Computed values

Compound & Space group & Functional & Result \\
\hline
TaTi2WMo2 & P4/mmm & vdW-DF3-opt1 & cell volume (6 atoms) 94.68 Å³ \\
ScBi2FeO6 & R3 & PET-OMat-S (machine-learned potential) & cell volume (hexagonal axes) 404.0 Å³; number of formula units Z 3; volume per atom 13.47 Å³ \\
Sc3In2N5 & C2/m & DFT (r2SCAN) & cell volume (20 atoms) 239.5 Å³ \\
La2Pt9Al & Cmmm & DFT (r2SCAN) & cell volume 444.7 Å³; number of atoms in the cell 24 \\
Cs2TiF2Br4 & C2/m & SevenNet-0+D3(BJ) (machine-learned potential) & cell volume (18 atoms) 580.1 Å³ \\
Li3Co4Ni2Ge3 & Imm2 & DFT-PBEsol & cell volume 255.5 Å³; number of atoms in the cell 24 \\
LiNbO3 & C2/c & DFT-PBEsol & cell volume (40 atoms) 477.6 Å³ \\
Mg5STe4 & I-4m2 & hybrid DFT (HSE06) & cell volume 621.6 Å³; number of formula units Z 2 \\